Within r2SCAN+U, Ni₂FeRuO₆ (R3) is found to have a gain of a spin spiral over the lowest collinear order of 0.0 meV per magnetic atom, a twist of the spin spiral of 0 ° per nm, an angle from collinear of the spiral's nearest spins that turn of 0.00 ° and a share of a twist's cost that competing couplings take away of 0.00 %.

Within r2SCAN+U, MnFeF5 (C2/c) is found to have a gain of a spin spiral over the lowest collinear order of 1.4 meV per magnetic atom, a twist of the spin spiral of 253 ° per nm, a period of the spin spiral of 14 Å and an angle from collinear of the spiral's nearest spins that turn of 47 °.